Simulation summary

| formula | symmetry | system | method | energy separation of unfilled surface states below the conduction-band bottom [eV] | mean of the two principal surface stresses (tension positive) [N/m] |
|---|---|---|---|---|---|
| Ca4GeN4 | P-1 | (001) surface, ending in Ca over CaN | r2SCAN | 0.76 | -0.5 |
| monoclinic Ba3NF3 (100) | #11 | terminated by F over Ba | r2SCAN | 0.17 | -0.3 |
| orthorhombic V2SiO4 (010) | #62 | terminated by half a layer of V over O | r2SCAN+U | 1.33 | 1.9 |
| orthorhombic Lu2Cu2O5 (100) | #33 | terminated by half a layer of O over Cu, Lu, half a layer of O, O, 2 O, Lu, Cu, Cu, Lu, 2 O, O, 2 O, Lu, Cu, Cu, Lu, 2 O, O, 2 O, Lu, Cu, Cu, Lu, 2 O and O | r2SCAN | 0.57 | 0.3 |